Computed values

We ran r2SCAN on rhodium monogermanide (No. 62) and found that its ε_1 at 633 nm is 13 and its imaginary part of the dielectric function at 633 nm is 20.

When Au4GeP10 (No. 160) is calculated with r2SCAN, the ε_1 at 633 nm is 16 and the imaginary part of the dielectric function at 633 nm is 13.